Calculated properties

## Cu₂Fe₄ScTi₅ in No. 139
r²SCAN results
ρ_calc: 6.452 g/cc
average distance from each atom to its closest neighbor: 2.560 Å
length of lattice vector a: 4.218 Å
lattice constant c: 18.36 Å
Sc-site bond length averaged over the 14 nearest neighbours: 2.786 Å

## amorphous (Al₂O₃)₀.₆(TeO₂)₀.₄
r²SCAN+rVV10 results
remark: a learned potential made the glass
density d: 4.01 g/cc

## amorphous (SiO₂)₀.₇₃₄(Al₂O₃)₀.₂₂₈(B₂O₃)₀.₀₃₈
r²SCAN+rVV10 results
remark: a learned potential made the glass
volumetric mass density: 2.414 g/cc
Young's modulus of elasticity: 79.202 GPa
⟨CN_cation⟩: 4.041
avg. bond length: 1.670 Å
energy of formation from the elements: -2.983 eV atom⁻¹

## CSi₃Ti₅ in No. 193
r²SCAN results
ρ_calc: 4.50 g/cc
E_hull (compound itself excluded from the hull): -9 meV/atom
cohesive energy (E_coh): 5.88 eV atom⁻¹
DOS at the Fermi level: 0.57 per eV per atom

## amorphous As36Si8Se56
a learned potential results
volumetric mass density: 3.945 g/cc
number density n: 32.349 atoms/nm³
⟨CN⟩: 2.526

## Al₇Sn₃ in No. 12
GGA-PBEsol results
ρ_calc: 4.614 g/cc
average distance from each atom to its closest neighbor: 2.938 Å
length of lattice vector a: 15.65 Å
lattice constant b: 4.095 Å
lattice constant c: 6.312 Å
conventional unit cell angle β: 104.2 °

## La6Mg2P3S4 in R-3m
r²SCAN+rVV10 results
ρ_calc: 4.98 g/cc
E_hull (compound itself excluded from the hull): 27 meV/atom
cohesive energy (E_coh): 5.42 eV atom⁻¹
DOS at the Fermi level: 0.38 per eV per atom

## SrV2PdO8 in P-3
r²SCAN results
ρ_calc: 4.386 g/cc
average distance from each atom to its closest neighbor: 1.809 Å
length of lattice vector a: 5.131 Å
lattice constant c: 7.039 Å
Sr-site bond length averaged over the 12 nearest neighbours: 2.860 Å